Calculated properties

crystal & symmetry & functional & bulk modulus K [GPa] \\
\hline
Ag3SbTe4 & Pmn21 & r2SCAN+rVV10 & 42 \\
lithium aluminum hydride Li$_{5}$AlH$_{8}$ & Cmmm, #65 & r2SCAN & 30 \\
Li7Ag2As3 & P63cm & r2SCAN+rVV10 & 43 \\
BeLiBO$_{3}$ & P-1, #2 & r2SCAN & 104 \\
intermetallic Sc$_{4}$Zn$_{3}$Ga & R-3m, #166 & r2SCAN & 84 \\
intermetallic Mg$_{2}$Ag$_{3}$Au$_{2}$ & C2/m, #12 & r2SCAN & 97 \\
intermetallic TiFe$_{4}$Pd & F-43m, #216 & r2SCAN & 159 \\
magnesium zinc arsenide Mg$_{2}$ZnAs$_{2}$ & I4$_{1}$/acd, #142 & r2SCAN+rVV10 & 58 \\
Ca4LaO(BO3)3 & Cm & r2SCAN+D3 & 105 \\
Th2HfC2Se2 & I41/acd & r2SCAN & 93 \\
As$_{2}$SeS$_{2}$ & P2$_{1}$/c, #14 & r2SCAN+rVV10 & 21 \\
AlTi$_{4}$C$_{2}$Se & P-6m2, #187 & r2SCAN & 155 \\